{"compound": "HfPtAl(10-10) surface", "space_group": "P-62m", "system": "6.1-Å-thick slab", "method": "LDA", "vacuum work function [eV]": 4.21}